Simulation summary

When a sheet of Tl3Ga3Se4Te2 is calculated with DFT-PBEsol (remark: doubtful), the IP is 5.04 eV.
We ran DFT-r2SCAN on MgCo2S4(110) surface [Fd-3m] (top layer S, then Co, from the bulk band edges) and found that its surface IP is 6.48 eV.
When alpha-Li3AlH6(21-34) surface (top layer Li2H3, then Li2Al2H6, from the bulk band edges) is calculated with DFT-r2SCAN, the surface IP is 5.35 eV.
We ran DFT-HSE06 on LaSeF(0001) surface [P6_3/mmc] (top layer half a plane of LaF, then Se, from the bulk band edges) and found that its surface IP is 4.62 eV.
When hexagonal Gd2O2S(11-20) surface (5.7 Å thick layer) is calculated with HSE03, the surface IP is 4.50 eV.
We ran r2SCAN+U on NdNiB5O10(10-1) surface [P2_1/c] (top layer O, then B (out of BO), half a plane of O, O (out of BO) and O, from the bulk band edges) (remark: 4f levels left out) and found that its surface IP is 7.84 eV.
When Zn6S5Se(100) surface [C2] (11.5 Å thick layer) is calculated with DFT-HSE06, the surface IP is 6.61 eV.
We ran DFT-r2SCAN on a free-standing 2D crystal of LiH2N and found that its IP is 4.61 eV.
When Ba2PbWO6(111) surface [Fm-3m] is calculated with DFT-r2SCAN, the surface IP is 3.51 eV.
We ran rVV10 on a free-standing 2D crystal of ordered W0.5Mo0.5S1.5Se0.5 [Cm] (3-layer) (remark: doubtful) and found that its surface IP is 5.78 eV.
We ran r2SCAN+rVV10 on ordered Mg0.25Zn0.75Se(102) surface [I-42m] and found that its surface IP is 6.11 eV.
We ran DFT-r2SCAN on La15GdO24(110) surface [C2] (top layer LaO2, then La3O4, from the bulk band edges) and found that its surface IP is 4.35 eV.
We ran DFT-HSE06 on Sr2MnGe2O7 melilite(101) surface (top layer O (out of GeO2), then Sr, O, GeO (out of GeO2) and O, from the bulk band edges) and found that its surface IP is 5.52 eV.
When Sr2CrN3(110) surface [P-1] (top layer Sr, then 2 N, from the bulk band edges) is calculated with DFT-HSE06 (remark: The ionisation energy lies outside the usual range, so it may be wrong), the surface IP is 1.84 eV.
When the (110) surface of ZnReSiO2N2 [P-4m2] is calculated with DFT-r2SCAN, the surface IP is 4.06 eV.
When MgIn2S4(0001) surface [R-3m] is calculated with r2SCAN+rVV10, the surface IP is 6.07 eV.
When Cs2CuF6(101) surface [I4/mmm] (top layer Cs, then 3 F, from the bulk band edges) is calculated with DFT-r2SCAN, the surface IP is 7.26 eV.
We ran DFT-r2SCAN on Y3AsO6(010) surface [Cmc2_1] (top layer As, then 2 O, O and 2 Y, from the bulk band edges) and found that its surface IP is 4.50 eV.
We ran r2SCAN+rVV10 on Ga2S5(20-1) surface [C2/m] and found that its surface IP is 5.90 eV.
When ordered Hg0.5Zn0.5Te(102) surface [I-42d] (top layer Te, then Hg2Zn2Te2, from the bulk band edges) is calculated with DFT-HSE06, the surface IP is 5.44 eV.
When Lu2Sn2O7(110) surface [Fd-3m] is calculated with DFT-r2SCAN, the surface IP is 5.30 eV.
In experiments on InAs (F-43m), the surface ionisation energy is 5.31 eV (photothreshold). We ran r2SCAN+rVV10 on wurtzite InAs(11-20) surface [P6_3mc] (top layer InAs, then InAs, from the bulk band edges) and found that its surface IP is 4.99 eV.
When the (011) surface of Ca3Bi2O [Pbam] is calculated with DFT-r2SCAN, the surface IP is 3.04 eV.
We ran DFT-r2SCAN on BaAu2P4(001) surface [Fddd] (top layer half a plane of Ba, then 2 P, from the bulk band edges) and found that its surface IP is 2.36 eV.